DFT results

compound; symmetry; system; functional; remark; result
Ga4Rh2LaCa; Amm2; -; DFT (r2SCAN); -; "lightness in the CIE L*a*b* color space 76; CIELAB a* 2; CIE 1976 b* coordinate 2; chroma (C*ab) 3"
a-Ti0.6Hf0.4O2–4H-SiC interface; -; -; dielectric-dependent PBE0; a learned potential made the glass; computed band gap of the dielectric 4.91 eV
AlCo3; Fm-3m; (331) facet; DFT (r2SCAN); -; E_surf 2.39 J/m^2
amorphous zirconium titanium strontium silicon oxide (Zr0.29Ti0.28Sr0.23Si0.2O1.77); -; -; DFT (r2SCAN); a learned potential made the glass; ε(0) 15.482
baddeleyite-type hafnium dioxide; -; Cr at an interstitial site, in the growth environment that most promotes this defect; r²SCAN with HSE06 band edges; -; formation energy with the Fermi level at midgap 1.60 eV
BiMg8; I4/mmm; -; DFT (r2SCAN); -; "volume-normalised absorption cross-section of a small spherical particle in water over 400–700 nm 9.0 μm²/μm³; volume-normalised absorption cross-section of a small spherical particle in water over 700–1350 nm 1.8 μm²/μm³"
F-43m CdS(100) on F-43m CuI(100), fit 2; -; -; r²SCAN+rVV10; -; "ideal work of adhesion 1.42 J/m^2; minimum film–substrate interatomic distance 2.22 Å; dipole-induced energy shift at the interface 0.19 eV"
Au3Sn4SiP6; I-42m; -; r²SCAN+rVV10; -; net magnetic moment μ 0.00 Bohr magnetons per atom
ordered inverse spinel dizinc titanate; -; (001) biaxial strain, ε = -1.5%; DFT (r2SCAN); -; electron effective mass m* 1.82 m0
caesium hexafluorohafnate; P-3m1; F self-interstitial, in the growth environment that most promotes this defect; r²SCAN with HSE06 band edges; further charges may be stable; "defect formation energy ΔHD,q (q = +1, EF = EV) 0.45 eV; defect formation energy ΔHD,q (q = 0, EF = EV) 0.33 eV; defect formation energy ΔHD,q (q = -1, EF = EV) 4.63 eV"
In2Mn6O9; P-31m; -; DFT (r2SCAN); -; mean atomic volume 11.7 Å³ per atom
BiTa5; Cmmm; -; PET-MAD-S 1.6 (machine-learned potential); without LO-TO splitting; highest-frequency Γ mode without LO–TO splitting 180 1/cm
UK2BrCl6; P1; -; hybrid DFT (HSE06); -; computed VBM–CBM gap 1.83 eV
zinc blende indium(III) phosphide; -; Si at an interstitial site; r²SCAN+rVV10; with one P atom pushed out of its site, with the framework broken; interstitial silicon binding energy -3.59 eV
Zn4MgO5; Cmc21; -; DFT (r2SCAN); -; "vertical energy gap from the conduction band edge to the next band up 3.70 eV; minimum VB1–VB2 splitting over states near the VBM 0.00 eV; hole effective mass in the lightest direction 1.51 m0; largest principal effective mass of holes 6.00 m0; depth of the highest opposite-spin valence state below the valence band maximum 0.00 eV; energy separation to the next band at the valence band maximum 0.04 eV"
Sc6S5; C2/m; (10-1) surface, ending in Sc6S5 over Sc6S5; DFT (r2SCAN); -; electron work function 2.80 eV
Bi2Au; Fm-3m; -; r²SCAN+rVV10; -; "modulus of rigidity (G) 5.8 GPa; elastic modulus (E) 16.9 GPa; Poisson coefficient 0.46; crystal density 12 g/cm³; inverse volume compressibility 75.9 GPa; universal anisotropy factor AU 12"
TiNiF6; Fm-3m; -; r²SCAN+U; -; "E_above_hull 11 meV/atom; crystal density 3.18 g/cm³"
AgMg3C4O12; C2; 600 K; DFT (r2SCAN); -; "phonon frequency at which cumulative κ_lat reaches 50% of the total 67 1/cm; phonon frequency at which cumulative κ_lat reaches 90% of the total 242 1/cm"
Zr0.743Po0.257O2; Fm-3m; statistically disordered mixed crystal; DFT (r2SCAN); The cell didn't keep the structure that is given, since its atoms lie 0.38 Å (rms) from their sites, so its values are those of a distorted form; "mixing enthalpy 0.2 meV/atom; symmetric Margules parameter W 0.004 eV per shared site; crystal density 7.02 g/cm³; volume expansion relative to Vegard's rule 4.3 %"
Ga4ZrTm; I-4m2; (001) facet; DFT (r2SCAN); -; r2SCAN molecular adsorption energy of N2 -0.93 eV
RbBa2MnCl8; P-1; -; r²SCAN+U+rVV10; -; net magnetic moment μ 0.33 Bohr magnetons per atom
AgPt2Nb; P4/mmm; -; DFT-PBEsol; -; "average DOS within approximately ±0.2 eV of the Fermi level 0.706 states/eV per atom; mean Fermi speed 3.758 10⁵ m/s; elastic constant C11 248.6 GPa; elastic constant C12 258.0 GPa; elastic constant C13 150.7 GPa; elastic constant C33 372.1 GPa"
P21212 Pd7Se4(110) on Im-3m Ta(110); -; -; r²SCAN+rVV10; -; "ideal work of separation (W_sep) 4.20 J/m^2; shortest distance across the interface 2.50 Å; contact potential difference 0.211 eV"
Al2CuRh4Fe; P4/mmm; -; r²SCAN + SOC; -; "MAE density -0.57 MJ/m³; magnetocrystalline energy -0.38 meV per magnetic atom; spin contribution to the magnetization 0.54 T"
AlGa4As2Sb3; Imm2; -; SCAN; doubtful: it includes the strain energy of another functional's geometry; enthalpy of formation -0.25 eV atom⁻¹
Ra2MnSi2O7; P-421m; -; r²SCAN+U; -; mean local plus induced spin moment per Mn atom 5 μB
In2Cu3Pt3; Pmmm; -; DFT (r2SCAN); -; "principal component of the electric field gradient at the indium site 4.68 ×10²¹ V/m²; In quadrupolar asymmetry parameter ηQ 0.56; absolute value of the nuclear quadrupole coupling constant of indium 87.3 MHz; max. NQR freq. (In) 14.2 MHz"
Al2NP; P3m1; at 2.5 gigapascals; DFT (r2SCAN); -; min. optical phonon freq. at Γ (imag. as negative) 159.3 1/cm
bismuth scandium oxide; C2/c; Cl dopant on an O site, Wyckoff site 8f, x = 0.16, y = 0.46, z = 0.37, optimal growth conditions for forming this defect; r²SCAN with HSE06 band edges; -; formation energy with the Fermi level at midgap 1.63 eV
Zn11AgY; C2/m; -; DFT (r2SCAN); -; density of states at the Fermi level 0.24 per eV per atom
AuCu3-type ScIn3; Pm-3m; neutral In vacancy, In-rich; DFT (r2SCAN); -; "unrelaxed formation energy E_f 0.69 eV; change in net magnetic moment 0.0 μB"